Calculated properties

BaMg6Ag2 (P4/mmm)
functional: DFT (r2SCAN)
interband ε2 at 0.5 eV: 71
interband ε2 at 0.75 eV: 56
interband ε2 at 1 eV: 37
interband ε2 at 1.25 eV: 32
interband ε2 at 1.5 eV: 23
interband ε2 at 2 eV: 13

Ti3Al (trititanium aluminide) (Pmmn)
functional: DFT (r2SCAN)
interband ε2 at 3 eV: 16
interband ε2 at 5 eV: 5.9

YScZn2Sn2 (P6_3/mmc)
functional: DFT (r2SCAN)
interband ε2 at 0.5 eV: 6.5
interband ε2 at 0.75 eV: 16
interband ε2 at 1 eV: 25
interband ε2 at 1.25 eV: 26
interband ε2 at 1.5 eV: 29
interband ε2 at 2 eV: 23

LaZrGe3 (P6_3/mmc)
functional: DFT (r2SCAN)
interband ε2 at 0.5 eV: 29
interband ε2 at 0.75 eV: 19
interband ε2 at 1 eV: 23
interband ε2 at 1.25 eV: 33
interband ε2 at 1.5 eV: 25
interband ε2 at 2 eV: 22

Hf6PdCu (I4/mmm)
functional: DFT (r2SCAN)
interband ε2 at 0.5 eV: 90
interband ε2 at 0.75 eV: 55
interband ε2 at 1 eV: 36
interband ε2 at 1.25 eV: 35
interband ε2 at 1.5 eV: 37
interband ε2 at 2 eV: 25

LaNiO3 (R-3c)
functional: r2SCAN+U
interband ε2 at 3 eV: 2.8
interband ε2 at 5 eV: 1.2

LaMgCu4 (F-43m)
functional: DFT (r2SCAN)
interband ε2 at 0.5 eV: 54
interband ε2 at 0.75 eV: 57
interband ε2 at 1 eV: 44
interband ε2 at 1.25 eV: 34
interband ε2 at 1.5 eV: 29
interband ε2 at 2 eV: 16

K2AgCl3F (Immm)
functional: r2SCAN+rVV10
interband ε2 at 3 eV: 0.84
interband ε2 at 5 eV: 0.02